Calculated properties

| Crystal | Functional | Remark | Common logarithm of the doping limit per cubic centimetre |
|---|---|---|---|
| SnS, doped with 10^18.75 cm⁻³ Na, grown at 480 °C with anion share 1 and 10^0 bar of hydrogen | Our DFT code (r2SCAN) | hydrogen from H2 or its compound with the anion, whichever gives it the lower chemical potential; in holes, at the solubility limit | 20.45 |
| SnSe with 40% SnS, doped with 10^18.6 cm⁻³ Na, grown at 400 °C with anion share 0.9 | VASP (PBEsol with hybrid band edges) | in holes, at the solubility limit | 19.83 |
| GaAs grown at 850 °C (anion share 0) with Zn at a doping level of 10^18.5 cm⁻³ | HSE (33% exact exchange) defect and phase energies in mass action | in holes, at the solubility limit | 19.19 |
| WS2 doped to 10^19.25 cm⁻³ with tantalum, grown at 800 °C in 10^−3.5 bar of hydrogen with the anion chemical potential a fraction 0.7 of the way from the anion-poor to the anion-rich limit, and subsequently annealed at 425 °C | HSE06 defect energies with mass action | hydrogen from H2 or its compound with the anion, whichever gives it the lower chemical potential; in holes, at the solubility limit | 20.52 |